formula  space group  functional  result  observed
bcc lanthanum  -  r2SCAN  μ_0M_s 0.17 T; spin polarization P at the Fermi energy 37 %  -
PdEuTeO6  P312, #149  r2SCAN  μ_0M_s 0.67 T; spin polarization P at the Fermi energy 100 %  -
Ga2La2Si  Cmcm, #63  r2SCAN  μ_0M_s 0.048 T; spin polarization P at the Fermi energy 17 %  -
Rh4Sr2GeSb3  P-4m2, #115  r2SCAN  μ_0M_s 0.020 T; spin polarization P at the Fermi energy 14 %  -
Fe3O4 (iron(II,III) oxide)  P2/m, #10  r2SCAN+U  μ_0M_s 0.77 T  Fe3O4 (inverse spinel, Fd-3m): saturation magnetisation = 0.603 T (saturation)
CuLa4Te3  Cmmm, #65  r2SCAN+rVV10  μ_0M_s 0.042 T; spin polarization P at the Fermi energy -26 %  -
InMgSr2  Cmcm, #63  r2SCAN  μ_0M_s 0.048 T; spin polarization P at the Fermi energy 26 %  -
Co12Pt17  I-43m  r2SCAN  μ_0M_s 0.93 T; spin polarization P at the Fermi energy -55 %  -
MnPbCsCl6  P1, #1  r2SCAN+U+rVV10  μ_0M_s 0.19 T  -
Ag3RbCs4F12  I4/mmm, #139  r2SCAN  μ_0M_s 0.061 T; spin polarization P at the Fermi energy -16 %  -
NiPt5  P4/mmm  r2SCAN  μ_0M_s 0.37 T; spin polarization P at the Fermi energy -28 %  -
Cu6Pt5Ni  Immm, #71  r2SCAN  μ_0M_s 0.084 T; spin polarization P at the Fermi energy -35 %  -
Tl2Cu(SeO4)2·6H2O Tutton's salt  -  r2SCAN  μ_0M_s 0.033 T  -
ordered Ba2.5Sr0.5Ag  Immm, #71  r2SCAN  μ_0M_s 0.001 T  -
Fe4HfSb  F-43m, #216  r2SCAN  μ_0M_s 1.21 T; spin polarization P at the Fermi energy -85 %  -
AlCu3Zr2  P63/mmc, #194  r2SCAN  μ_0M_s 0.29 T; spin polarization P at the Fermi energy 26 %  -
Ni2La3BaO8  Amm2, #38  r2SCAN+U  μ_0M_s 0.18 T  -
Ga2Mn3TiC2  P3m1, #156  r2SCAN  μ_0M_s 0.38 T; spin polarization P at the Fermi energy -22 %  -
TcMgCa2O6  P21/c, #14  r2SCAN  μ_0M_s 0.10 T; spin polarization P at the Fermi energy 100 %  -
LiCe2AgO2Te2  P-4m2  r2SCAN  μ_0M_s 0.14 T  -
CrMnFe2  F-43m  r2SCAN  μ_0M_s 1.17 T; spin polarization P at the Fermi energy 80 %  -
Ir3Ni5  Cmmm, #65  r2SCAN  μ_0M_s 0.33 T; spin polarization P at the Fermi energy -12 %  -
CeRb6Cl8  Fm-3m, #225  r2SCAN+U  μ_0M_s 0.033 T; spin polarization P at the Fermi energy 81 %  -
Ni3NbSe4  P-43m, #215  r2SCAN  μ_0M_s 0.21 T; spin polarization P at the Fermi energy -98 %  -